Simulation summary

DFT-PBE predicts that InGa2As3 [I-4m2, no. 119] has a cell volume V (Z = 2) of 308.9 Å³ and a volume per atom of 25.74 Å³.
DFT-HSE06 gives NbW2Mo5 [I4/mmm, no. 139] a volume of the unit cell (16 atoms) of 251.9 Å³ and a volume per atom of 15.74 Å³.
DFT-HSE06 gives Ti2WNbRu4 [P4/mmm] a cell volume of 117.3 Å³ and a number of atoms in the cell of 8.
DFT-PBEsol gives CsCl-type nickel monoaluminide a volume of the conventional unit cell of 23.43 Å³, a number of formula units Z of 1 and a volume per atom of 11.72 Å³.
SCAN gives B2 MnPd (remark: not the ground state) a unit cell volume (Z = 1) of 29.91 Å³.
DFT-r2SCAN gives HfVMo2N4 [Pmm2, no. 25] a volume of the unit cell (8 atoms) of 79.90 Å³.
AM05 predicts that Ca3SrS [Pm-3m] has a unit cell volume (Z = 1) of 174.7 Å³ and a volume per atom of 34.94 Å³.
PET-OMAD-S (machine-learned potential) gives Tl2CuAuI6 [I4/mmm, no. 139] a volume of the unit cell (20 atoms) of 701.3 Å³.